Computed values

crystal  symmetry  method  result
orthorhombic Sn2Pb4P2O13  Imm2  PBE  conventional cell volume 538.0 Å³; number of atoms in the cell 42
hexagonal germanium disulphide (GeS2)  P6_3mc  r2SCAN+D3(BJ)-ATM  cell volume 119.7 Å³; number of atoms in the cell 6; volume per atom 19.96 Å³
tetragonal La4AsTe7  P-4m2  SG4  unit cell volume (Z = 1) 353.2 Å³
monoclinic ZnCd5Te6  C2/m  r²SCAN  cell volume V (24 atoms) 685.3 Å³
trigonal Zn5Hg2MgS8  P3m1  PET-OMAD-S+D3(BJ) (machine-learned potential)  conventional cell volume 326.5 Å³; number of atoms in the cell 16
MgLaPdAg  R3m  r²SCAN  cell volume (hexagonal axes, 12 atoms) 275.3 Å³
monoclinic Sm2C3N6  C2/m  r²SCAN  unit-cell volume 299.0 Å³; number of atoms in the cell 22
VPd15Sn4  P4/mmm  r²SCAN  cell volume (Z = 1) 314.6 Å³
monoclinic PtAgLa2O6  C2/m  r²SCAN  volume of the conventional unit cell (20 atoms) 277.0 Å³
rhombohedral HfBaCCl  R3m  PET-MAD-S 1.6 (machine-learned potential)  unit cell volume (hexagonal axes) 247.6 Å³; number of formula units Z 3; volume per atom 20.64 Å³
Y2Co2Ga  Immm  PBEsol  unit cell volume 175.7 Å³; number of formula units Z 2
monoclinic Y3ONS2  C2/m  HSE06  volume of the conventional unit cell (Z = 4) 540.4 Å³
orthorhombic Ga3Co2Sc  Cmcm  HSE06  volume of the unit cell 348.2 Å³; number of atoms in the cell 24
Co2PdNi2  I4mm  LDA  cell volume V (10 atoms) 109.7 Å³
cubic NbSr2NaS6  Fm-3m  SevenNet-l3i5 (machine-learned potential)  unit cell volume (Z = 4) 1002 Å³; volume per atom 25.04 Å³
tetragonal strontium cobalt vanadate (SrCo2V2O8)  I4_1cd  r2SCAN+U  unit cell volume 1271 Å³; number of formula units Z 8; volume per atom 12.22 Å³
hexagonal TiAsH  P-6m2  r2SCAN+rVV10  volume of the unit cell (3 atoms) 34.71 Å³; volume per atom 11.57 Å³
tetragonal Ru3WTa4  I4/mmm  SevenNet-l3i5 (machine-learned potential)  volume of the conventional unit cell 260.4 Å³; number of atoms in the cell 16
monoclinic Ti2ZrHfO8  Pm  MACE-MPA-0+D3(BJ) (machine-learned potential)  unit cell volume 218.8 Å³; number of formula units Z 1
NaNb12C9S6  P-31m  r²SCAN  unit-cell volume 408.8 Å³; number of atoms in the cell 28; volume per atom 14.60 Å³
orthorhombic K5H4F  Immm  r²SCAN  unit cell volume (20 atoms) 432.0 Å³; volume per atom 21.60 Å³
monoclinic W6Ta  C2/m  EAM (force field)  unit-cell volume 225.3 Å³; number of formula units Z 2
tetragonal Rb2Mg2SbBi  P4mm  optPBE-vdW  unit cell volume 212.7 Å³; number of atoms in the cell 6; volume per atom 35.45 Å³
orthorhombic Sn2ScY  Pmc2_1  r²SCAN  conventional cell volume (Z = 2) 205.9 Å³